At the HSE06+SOC level, AlGeTe [R3̄m] shows an intrinsic Seebeck coefficient along the a axis at 600 K of -882 μV K⁻¹, an intrinsic Seebeck coefficient along the a axis at 900 K of -580 μV K⁻¹, an intrinsic Scc(600 K) of 603 μV K⁻¹ and an intrinsic Scc(900 K) of 379 μV K⁻¹.